Computed values

When MnNiPt6 (space group P4/mmm) is calculated with r²SCAN, the maximum sphere-projected spin moment is 4.08 μB.